Computed values

PBEsol+D3(BJ) gives Sn₃GeSe₈ (space group C2, No. 5) (remark: doubtful: it includes the strain energy of another functional's geometry) an enthalpy of mixing ΔH_mix from the I4̄2d end members GeSe₂ and SnSe₂ of 1.918 meV atom⁻¹.